Q: What does r2SCAN+rVV10 give for La4Sb2PSe in P2/m?
A: The reflectance at a wavelength of 450 nm is 35 %, the reflectance at a wavelength of 550 nm is 32 %, the reflectance at a wavelength of 633 nm is 32 % and the reflectance at a wavelength of 650 nm is 32 %.

Task: estimate the PBEsol+DMFT result for Ti2W3N5 in P-6m2.
Answer: largest local d moment surviving at long times in the paramagnet 0.039 Bohr magnetons, largest equal-time local magnetic moment of any d shell 1.460 Bohr magnetons and quasiparticle mass renormalisation 1.056

Q: What does r2SCAN give for Ca3Ir2B in C2/c?
A: The Re(ε) at 633 nm is -1.8 and the ε″(633 nm) is 8.9.

Q: What does r2SCAN give for Na3Er3ZrS8 in R-3m?
A: The me* in the ab plane is 0.68 m_0 and the electron effective mass along c is 1.7 m_0.